[r2SCAN+rVV10] LiBiS₂ (P3̄m1, no. 164): atomic volume = 21.6 Å^3/atom
[EV93] NaBaAlH₆ (F4̄3m, no. 216): average high-frequency dielectric constant = 3.502, directionally averaged long-wavelength refractive index = 1.871, birefringence Δn (ne − no) = 0.000
[r2SCAN+rVV10] Fe₃Si(110) on a PbZrO₃(001) substrate: smallest cross-interface atomic separation = 1.97 Å, interface dipole = 1.65 eV
[r2SCAN] La4CoIn (C2/m): real part of the relative permittivity at 633 nm = -4.1, ε″(633 nm) = 23
[r2SCAN] 4H-AlN (P63mc): energy above the hull (EAH) = 13 meV atom⁻¹, atomization energy per atom = 5.81 eV per atom, density ρ = 3.27 g cm⁻³ [lab value: AlN (wurtzite, P63mc): cohesive energy 5.81 eV per atom, density 3.3 g/cm³ (298 K)]
[rVV10] Hf₄Au₄BiSb₃ (Fmm2, no. 42): E_f = -0.25 eV per atom
[r2SCAN + spin-orbit coupling] ZnSnAsP (I2₁2₁2₁, no. 24), free carriers (electrons) (remark: The undoped crystal's own electrons and holes change the coefficient by 10 μV/K or more up to 10¹⁸ per cm³ at 900 K, and the second set's often at heavier doping and lower temperature too. Those values hang on the gap, and on giving electrons and holes the same relaxation time. r2SCAN usually makes a gap too narrow. HSE06 gives these bands a gap of 1.13 eV): (PF/τ)_max (300 K, abs(S) ≥ 100 μV/K) = 0.92 ×10¹⁰ W/(m K² s)
[r2SCAN] Sm₄RhSn₄ (C2/m, no. 12): shear modulus = 37 GPa, Young's modulus E = 96 GPa
[r2SCAN] α-Co₃Sn₂: g(EF) = 0.63 per eV per atom
[r2SCAN] Sc₄PtZn₂Ga (R3̄m, no. 166): Sc–Pt nearest-neighbor distance = 2.82 Å, Sc–Zn nearest-neighbor distance = 2.84 Å, Sc–Ga nearest-neighbor distance = 2.89 Å
[r2SCAN] o-MgB₁₂C₂, (101) facet, terminated by MgC₂ over 4 B: surface energy γ = 2.60 J/m2
[r2SCAN] Ta5NbRe4 (P4/mmm), (110) surface: work function Φ = 4.69 eV
[HSE06] Y₂CuAl₃ (Cm, no. 8): atomic volume = 20.4 Å^3/atom
[dielectric-dependent PBE0] 4H-SiC–a-Nb₀.₇Si₀.₃O₂.₃₅ interface (remark: a learned potential made the glass): calculated Eg of the dielectric = 5.714 eV
[r2SCAN] RuPdPt₆ (P4/mmm, no. 123): Ru-projected spin moment magnitude from a calculation with spin-orbit coupling = 1.49 μ_B
[r2SCAN] aluminum niobate (I4₁md, no. 109), temp. 300 K: CV = 2.87 MJ/(m³ K), cubic force at classical thermal amplitudes (% of harmonic) = 13